Calculated properties

We ran r²SCAN on Gd3NbO7 (P-1) and found that its net magnetic moment is 0.00 μB per atom.
When LiO6Si2V pyroxene is calculated with r2SCAN+U+rVV10, the net magnetic moment is 0.00 μB per atom.
When CdFeIr2 (Fm-3m) is calculated with GGA-PBEsol, the net magnetic moment is 1.06 μB per atom.
When CeCl6Co (P-1) is calculated with r2SCAN+U+rVV10, the net magnetic moment is 0.00 μB per atom.
We ran r2SCAN+U on Br6K2Pu (C2/m) and found that its net magnetic moment is 0.00 μB per atom.
We ran r²SCAN on O4VZn2 (P4122) (remark: the magnetic order is undecided) and found that its net magnetic moment is 0.14 μB per atom.
When Ba3Fe2O9Tc (P-3m1) is calculated with r2SCAN+U, the net magnetic moment is 0.00 μB per atom.
When Sb2TeU3 (P-3m1) is calculated with r2SCAN+rVV10, the net magnetic moment is 0.00 μB per atom.